* Rb2RuCl4F2 (C2/m), 99Ru Mössbauer spectrum: r²SCAN+rVV10 ruthenium isomer shift referenced to metallic ruthenium -0.30 mm/s, e²qQ for Ru 1.27 mm/s, electric field gradient (EFG) V$_{zz}$ at ruthenium nuclei 16.5 ×10²¹ V/m², EFG asymmetry (Ru) 0.06
* RuAcLa$_{3}$ (C2/m), 99Ru Mössbauer effect: DFT-r2SCAN ruthenium isomer shift referenced to metallic ruthenium 0.17 mm/s, e²qQ for Ru -1.58 mm/s, electric field gradient (EFG) V$_{zz}$ at ruthenium nuclei -20.4 ×10²¹ V/m², EFG asymmetry (Ru) 0.24
* RuMgB$_{2}$ (Pnma), 99Ru Mössbauer effect: DFT-r2SCAN ruthenium isomer shift referenced to metallic ruthenium -0.16 mm/s, e²qQ for Ru 0.49 mm/s, electric field gradient (EFG) V$_{zz}$ at ruthenium nuclei 6.34 ×10²¹ V/m², EFG asymmetry (Ru) 0.18
* RuBi$_{2}$YO$_{8}$ (Cmmm), 99Ru Mössbauer effect: DFT-r2SCAN ruthenium isomer shift referenced to metallic ruthenium -0.06 mm/s, e²qQ for Ru -0.18 mm/s, electric field gradient (EFG) V$_{zz}$ at ruthenium nuclei -2.28 ×10²¹ V/m², EFG asymmetry (Ru) 0.92